We ran r²SCAN on YScAs2O8 [I-4m2, #119] and found that its gravimetric heat capacity at constant volume (298 K) is 0.529 J/(g K).
We ran r2SCAN+rVV10 on Ge2O3 [R-3, #148] and found that its cell volume per atom is 13.2 A^3/atom.
When PuNp2Tl3S6 [C2/m, #12] is calculated with r2SCAN+rVV10, the ΔEf is -1.50 eV/atom.
When C16H19BrO3 [P-1, #2] is calculated with r2SCAN+rVV10, the electron occupation of the 2p subshell per carbon atom is 2.8, the DOS-weighted average of E − E_VBM over occupied C 2p states is -4.47 eV, the electron occupation of the 1s subshell per hydrogen atom is 0.7, the DOS-weighted average of E − E_VBM over occupied H 1s states is -4.70 eV, the electron occupation of the 2p subshell per oxygen atom is 4.5 and the DOS-weighted average of E − E_VBM over occupied O 2p states is -3.46 eV.
We ran HSE06 on MnN2H4F2 [C2/m, #12] and found that its theoretical smallest direct gap is 3.16 eV.
When CaCo2P2 [P-3m1] is calculated with r²SCAN, the ε2 at 0.5 eV excluding the intraband (Drude) term is 29, the ε2 at 0.75 eV excluding the intraband (Drude) term is 29, the ε2 at 1 eV excluding the intraband (Drude) term is 7.0, the ε2 at 1.25 eV excluding the intraband (Drude) term is 9.6, the ε2 at 1.5 eV excluding the intraband (Drude) term is 17 and the ε2 at 2 eV excluding the intraband (Drude) term is 16.
When a neutral vacant iron site (VFe) in Fe2ErSi2 [I4/mmm, #139] (Fe-rich growth conditions) is calculated with r²SCAN, the formation energy E_f is 1.75 eV.
When RuCr4V5 [P4/mmm, #123] is calculated with r²SCAN, the ΔEf is -0.10 eV/atom.
We ran r2SCAN+D4 on chlorine on the selenium site (ClSe) in La6As3TeSe2 [P-1, #2] (sublattice concentration 1/6) and found that its near-Fermi-level density of states (DOS, window half-width ≈ 0.4 eV) is 0.436 states/eV per atom.
We ran SevenNet-l3i5 (machine-learned potential) on Ag4SrBaGe2Si2 [Amm2, #38] and found that its lowest zone-center optical phonon frequency (negative if imaginary) is 39.31 cm⁻¹.
We ran r²SCAN on CdHg2Te3 [I4/mmm, #139] and found that its crystal density is 8.771 g/cm3, its average nearest-neighbor distance is 3.027 Å, its cell length a is 4.281 Å, its lattice parameter c is 18.52 Å and its average Cd-site bond length (6 nearest neighbors) is 3.031 Å.
We ran r2SCAN+rVV10 on La4O4Se3 [Amm2, #38] and found that its ΔEf is -3.16 eV/atom.
We ran GGA-PBEsol on Y2La3Mg [P4/mmm, #123] (ε_[110] = +1.5%, uniaxial) and found that its lowest zone-center optical phonon frequency (negative if imaginary) is 50.78 cm⁻¹.
We ran r2SCAN+rVV10 on a cubic ZnS(110)/monoclinic LuNbO4(010) junction and found that its W_sep is 0.492 J/m², its shortest interatomic distance across the interface is 2.08 Å and its interfacial dipole energy is 0.607 eV.
We ran r²SCAN on ZrCa2Si4O12 [P21/m, #11] and found that its cell volume per atom is 13.5 A^3/atom.
We ran r2SCAN+rVV10 with HSE06 band edges on an arsenic antisite on the aluminum site (AsAl) in Al4Sb3As [P-43m, #215] and found that its zero-phonon energy for electron capture at a centre of charge +1 is 0.80 eV, its dFC (electron capture, initial charge state +1) is 0.13 eV, its average phonon energy ⟨ħω⟩ for electron trapping at a defect of charge +1 is 26 meV, its lower limit on the Huang–Rhys factor for electron capture by a center of charge +1 is 5.0, its classical electron capture barrier ΔEb (initial charge +1) is 0.88 eV and its PL band maximum ħω_max for radiative capture of a CBM electron in charge state +1 is 0.67 eV.